According to r²SCAN+U, Br3 Cl4 Pu3 (I-43d, #220) has a site moments (Pu) of 5.31 μB.
At the r²SCAN+SOC level, Ca2OSe (P4/nmm) shows a valence split off energy of 0.32 eV, a valence spin splitting of 0.00 meV, a valence spin splitting coefficient α of 0.00 eV Å, a conduction spin splitting of 0.00 meV and a conduction spin splitting coefficient α of 0.00 eV Å.